| crystal | symmetry | method | result |
|---|---|---|---|
| Y6PdSb2 | P-62m | r²SCAN+rVV10 | unit cell volume (9 atoms) 246.4 Å³ |
| MnThN3 | Pm-3m, No. 221 | DFT (r2SCAN) | unit cell volume (5 atoms) 55.65 Å³ |
| MnGe | P63/mmc | DFT (r2SCAN) | unit cell volume 65.12 Å³; number of formula units Z 2; volume per atom 16.28 Å³ |
| Co3Sn3As4 | Im-3m, No. 229 | r²SCAN+rVV10 | unit cell volume 682.8 Å³; number of atoms in the cell 40 |
| LiAlSi2O6 | C2/c | r²SCAN0 | unit cell volume 382.8 Å³; number of atoms in the cell 40 |
| AgZrIO6 | P312, No. 149 | HSE06+D3 | unit cell volume (9 atoms) 127.4 Å³; volume per atom 14.15 Å³ |
| Nb2CuAl | Pmmm, No. 47 | DFT (PBEsol) | unit cell volume (Z = 1) 61.78 Å³; volume per atom 15.45 Å³ |
| Au2Ga2SSe3 | C2, No. 5 | AM05 | unit cell volume 378.1 Å³; number of formula units Z 2 |
| Ba2IrCuZn4 | Amm2, No. 38 | PET-MAD-S 1.6 (machine-learned potential) | unit cell volume (16 atoms) 359.9 Å³; volume per atom 22.49 Å³ |
| Ca2LaAg2 | P4/mbm, No. 127 | DFT (r2SCAN) | unit cell volume (Z = 2) 294.2 Å³ |
| Na3Li3CdBr8 | C2/m | PET-MAD-S 1.6 (machine-learned potential) | unit cell volume 755.1 Å³; number of atoms in the cell 30; volume per atom 25.17 Å³ |
| Si2CGe | R3m, No. 160 | DFT (PBEsol) | unit cell volume (hexagonal axes, 12 atoms) 176.4 Å³ |
| chalcopyrite ZnSiAs2 | I-42d, No. 122 | DFT (PBE) | unit cell volume (Z = 4) 355.9 Å³ |
| K2PtF8 | C2/m | DFT (r2SCAN) | unit cell volume 394.2 Å³; number of atoms in the cell 22 |
| Ag2ZnO4 | Fddd, No. 70 | DFT (r2SCAN) | unit cell volume 739.2 Å³; number of atoms in the cell 56; volume per atom 13.20 Å³ |
| ScInN2 | P3m1 | rev-vdW-DF2 | unit cell volume 60.79 Å³; number of atoms in the cell 4 |